Simulation summary

At the AMSET without the carriers' screening of phonons (r2SCAN's bands fitted to HSE06's, with spin-orbit coupling) level, CsSnSb [No. 186] (temperature: 600, bands: hse06, carriers: electrons, doping: 19) shows an AMSET-predicted Seebeck coefficient α at 600 K for 10¹⁹ cm⁻³ electron doping of -158 uV/K, an AMSET-calculated power factor (PF) at 600 K, maximised over electron concentration of 24.6 μW/(cm K²), a peak n-type thermoelectric power factor S²σ at 600 K along the most favorable axis, from AMSET of 34.8 μW/(cm K²), an n-type power factor anisotropy at 600 K (AMSET, best-axis peak over worst-axis value at the same doping) of 6.8 and a peak dimensionless figure of merit for electron carriers at 600 K with an assumed phonon thermal conductivity κph of 0.33.

At the AMSET without the carriers' screening of phonons (r2SCAN's bands fitted to HSE06's, with spin-orbit coupling) level, MgSnAsP [Cc] (temperature: 600, bands: hse06, carriers: electrons, doping: 19) shows an AMSET-predicted Seebeck coefficient α at 600 K for 10¹⁹ cm⁻³ electron doping of -153 uV/K, an AMSET-calculated power factor (PF) at 600 K, maximised over electron concentration of 8.1 μW/(cm K²), a peak n-type thermoelectric power factor S²σ at 600 K along the most favorable axis, from AMSET of 9.8 μW/(cm K²), an n-type power factor anisotropy at 600 K (AMSET, best-axis peak over worst-axis value at the same doping) of 1.6 and a peak dimensionless figure of merit for electron carriers at 600 K with an assumed phonon thermal conductivity κph of 0.37.